Computed values

formula & symmetry & theory & remark & result \\
\hline
Cu$_2$GeSTe$_2$ & Imm2 & PBEsol & - & unit cell volume 278.4 Å³; number of atoms in the cell 12 \\
CuF3 & R-3c & PET-OMAD-S (machine-learned potential) & - & conventional cell volume (hexagonal axes, Z = 6) 284.5 Å³ \\
KLi$_6$ZrO$_6$ & R$\bar{3}$m & r2SCAN & - & volume of the conventional unit cell (hexagonal axes, Z = 3) 438.5 Å³ \\
GeSi$_5$ & Imm2 & Tersoff (force field) & - & volume of the unit cell 245.2 Å³; number of atoms in the cell 12 \\
TaMo$_3$ & Fm$\bar{3}$m & MACE-MPA-0 (machine-learned potential) & - & unit cell volume 260.1 Å³; number of atoms in the cell 16 \\
CrTl & Fd-3m & SevenNet-0 (machine-learned potential) & - & unit cell volume 349.2 Å³; number of formula units Z 8 \\
Sr$_4$V$_2$O$_4$(Se$_2$O$_5$)(SeO$_3$)$_4$ & Fdd2 & r2SCAN+D4 & - & cell volume V (Z = 8) 3876 Å³; volume per atom 14.68 Å³ \\
Pb$_5$Mg$_2$Se$_2$Te$_5$ & R3m & r2SCAN & - & unit-cell volume (hexagonal axes, Z = 3) 1293 Å³ \\
LaY$_4$Ag$_5$ & P4/mmm & r2SCAN & - & volume of the unit cell (Z = 1) 245.5 Å³ \\
CsFe2O4 & P6322 & r2SCAN+U & - & unit cell volume 257.9 Å³; number of atoms in the cell 14 \\
HfCu & Pm$\bar{3}$m & r2SCAN & - & cell volume V (2 atoms) 33.15 Å³ \\
Li$_3$AgI$_4$ & Pc & HSE06 & - & unit-cell volume 538.3 Å³; number of atoms in the cell 16 \\
AgGaSnSe$_4$ & I$\bar{4}$ & r2SCAN+rVV10 & - & volume of the unit cell (14 atoms) 373.8 Å³ \\
Ir$_3$Zn & Cmmm & PET-MAD-S 1.6 (machine-learned potential) & - & unit cell volume 112.7 Å³; number of formula units Z 2; volume per atom 14.08 Å³ \\
Mg$_8$ScAl$_{15}$Ge$_8$N$_{32}$ & I$\bar{4}$ & r2SCANh & - & volume of the conventional unit cell (128 atoms) 1418 Å³ \\
CePd5As & R-3 & r2SCAN & - & unit cell volume (hexagonal axes) 735.0 Å³; number of atoms in the cell 42 \\
Cs$_2$LiCuCl$_4$ & Fddd & r2SCAN+rVV10 & - & unit cell volume (Z = 8) 1811 Å³ \\
Mo$_5$As$_2$P$_3$ & P$\bar{6}$m2 & LDA & - & unit cell volume 146.0 Å³; number of formula units Z 1 \\
B2 CsAu & - & r2SCAN-L & - & volume of the unit cell (Z = 1) 79.20 Å³ \\
ordered In$_{0.25}$Al$_{0.75}$P & P3m1 & GFN1-xTB (tight binding) & - & volume of the unit cell 181.8 Å³; number of atoms in the cell 8 \\
Ca$_2$AgHgAs$_2$ & P$\bar{6}$m2 & PBEsol & - & unit cell volume 135.0 Å³; number of atoms in the cell 6 \\
Ti3C2Se2 & R-3m & r2SCAN & - & cell volume (hexagonal axes, 21 atoms) 313.9 Å³ \\
LiBiCl6 & R-3 & PET-OMat-S (machine-learned potential) & - & unit cell volume (hexagonal axes, 24 atoms) 648.0 Å³ \\
Rb$_3$NbSe$_3$Te & Cc & HSE06 & - & cell volume V (Z = 4) 1246 Å³ \\
3R-WS2 & R3m & PET-MAD-S 1.6+D3(BJ) (machine-learned potential) & - & unit cell volume (hexagonal axes, Z = 3) 160.9 Å³ \\
ScAg$_3$ & I4/mmm & r2SCAN & - & conventional cell volume (Z = 2) 144.6 Å³ \\
Ca4MgSe5 & R-3m & PBEsol & - & volume of the conventional unit cell (hexagonal axes, Z = 3) 728.4 Å³; volume per atom 24.28 Å³ \\
Mn$_2$Al$_3$In & Fmmm & HSE06 & doubtful & volume of the conventional unit cell 466.5 Å³; number of formula units Z 4 \\
ordered ZnTe$_{0.25}$Se$_{0.75}$ & P$\bar{4}$3m & MACE-MPA-0 (machine-learned potential) & - & cell volume (8 atoms) 202.1 Å³ \\
LiLa$_2$Ni$_4$Ge$_3$ & P$\bar{4}$m2 & r2SCAN & - & cell volume 169.3 Å³; number of formula units Z 1 \\
Rb$_3$CuPd$_2$F$_9$ & C2/m & r2SCAN+U & - & volume of the unit cell 455.7 Å³; number of formula units Z 2; volume per atom 15.19 Å³ \\
arsenopyrite (FeAsS) & - & PET-OMAD-S (machine-learned potential) & - & unit-cell volume (12 atoms) 166.9 Å³ \\